Simulation summary

- LaNi2Si2 (space group P4/nmm): r2SCAN bulk modulus 129 GPa
- Ca₂Ga₂O₅ (space group Ima2), electrons as charge carriers: HSE06 + SOC Seebeck coefficient at 900 K (doping 1e+18 per cm³) -496 μV/K, Seebeck coefficient at 900 K (doping 1e+19 per cm³) -300 μV/K, Seebeck coefficient at 900 K (doping 1e+20 per cm³) -126 μV/K
- Li₂BaSnO₄ (space group I4̄2m): HSE06 (remark: without LO-TO splitting) highest zone-center phonon frequency 655 cm-1
- Y2Al3Sn (space group Pmm2): r2SCAN states at the Fermi level 0.39 per eV per atom
- Au₅Zn₄Al (space group P4/mmm): r2SCAN bulk modulus 137 GPa
- TiPtNiZn (space group I4̄m2): HSE06 density of states within about 0.2 eV of the Fermi level 0.098 states/eV per atom
- Hg₂Ge₂As₃P (space group C2), T = 300 K: r²SCAN+rVV10 (remark: metallic, and in good metals electrons carry most of the heat; the lattice part leaves out scattering by electrons, so may be too high) lattice thermal conductivity within one 100 nm grain (a) 0.84 W/(m K), lattice thermal conductivity within one 100 nm grain (b) 0.89 W/(m K), lattice thermal conductivity within one 100 nm grain (c) 0.90 W/(m K)
- Na5(CN2)3 (space group Im-3m): r2SCAN log moment slope with log volume 0.08, hydrostatic bulk modulus 49.0 GPa